DFT results

GaAl2N3 [Cm], interstitial N / HSE06 (remark: further charges may be stable) / (3+/2+) level relative to the valence band maximum 0.22 eV / (3+/2+) level's depth below the conduction band minimum 4.47 eV / (2+/+) level relative to the valence band maximum 0.44 eV / (2+/+) level's depth below the conduction band minimum 4.25 eV / (+/0) level relative to the valence band maximum 2.07 eV / (+/0) level's depth below the conduction band minimum 2.61 eV
rhombohedral Pd$_{2}$Te$_{3}$ [R-3] / HSE06 / electronic density of states near the Fermi level (within about 0.2 eV) 0.377 states/eV per atom